DFT results

| formula | symmetry | theory | result |
|---|---|---|---|
| NaCa₂AsO | P4/mmm, No. 123 | r²SCAN | shortest Na–O distance 2.22 Å; shortest Ca–O distance 2.33 Å; shortest Ca–As distance 3.22 Å |
| CaCu3Ge | Cmcm | r²SCAN | shortest Cu–Ge distance 2.39 Å; shortest Ca–Ge distance 3.07 Å |
| MgRhPtIn | F4̄3m, No. 216 | r²SCAN | shortest Mg–Pt distance 2.75 Å; shortest Rh–In distance 2.75 Å |
| C15 CaPt2 | Fd-3m | r²SCAN | shortest Pt–Pt bond length 2.71 Å; shortest Ca–Pt distance 3.17 Å |
| PdCu₂Au | Fm3̄m, No. 225 | r²SCAN | shortest Cu–Au distance 2.62 Å; shortest Pd–Cu distance 2.62 Å |
| AgSeS | R3m | r²SCAN | shortest Se–S distance 2.16 Å; shortest Ag–S distance 2.64 Å |
| CeClF3 | C2/m | r²SCAN | shortest Ce–F distance 2.20 Å; shortest Ce–Cl distance 2.68 Å |
| Sc8CoAg2 | Cm | r²SCAN | shortest Sc–Co distance 2.35 Å; shortest Sc–Ag distance 2.74 Å |
| RbTmZnBr₆ | P312, No. 149 | r²SCAN+rVV10 | shortest Zn–Br distance 2.63 Å; shortest Tm–Br distance 2.75 Å; shortest Rb–Br distance 3.37 Å |
| Ca₂CoRh₄B₄ | Fmmm, No. 69 | r²SCAN | shortest Co–B distance 2.02 Å; shortest Rh–B distance 2.13 Å; shortest Ca–B distance 2.94 Å |
| Y₁₀CoAl₃ | P6₃/mmc, No. 194 | r²SCAN | shortest Y–Co distance 2.73 Å; shortest Y–Al distance 3.05 Å |
| CaCuScSe₃ | P2₁/m, No. 11 | r²SCAN | shortest Cu–Se distance 2.43 Å; shortest Sc–Se distance 2.68 Å; shortest Ca–Se distance 2.97 Å |